DFT results

Compound	Space group	Case	Functional	Defect's donor level by HSE06, below the conduction-band bottom [eV]	Defect's acceptor level by HSE06, above the valence-band top [eV]	Defect's deepest level by HSE06, from the nearer band edge [eV]
In2S3	I41/amd	Sn on In's site	the study of a defect in HSE06 (with r2SCAN's lattice and size correction)	0.40	1.47	0.40
LiNbO3-type zinc metatitanate	R3c, rhombohedral	lutetium on the titanium site (Lu_Ti)	the study of a defect in HSE06 (with r2SCAN's lattice and size correction)	4.16	0.52	0.52